{"formula": "Mg2Al2S5 (magnesium aluminum sulfide)", "sg": "P-3m1", "case": "temperature: 300", "xc": "Boltzmann equation in the hybrid HSE06+D3", "mean phonon thermal conductivity at 300 K from Boltzmann transport with the HSE06 hybrid functional [W/(m·K)]": 11.89, "smallest principal value of the HSE06 BTE lattice thermal conductivity tensor at 300 K [W/(m·K)]": 2.19, "ratio of maximum to minimum directional lattice thermal conductivity at 300 K from the Boltzmann transport equation with HSE06": 7.64, "mean relative phonon linewidth at 300 K (BTE, HSE06) [%]": 1.20, "HSE06 BTE fraction of phonon thermal conductivity arising from intermode tunneling at 300 K [%]": 1.64}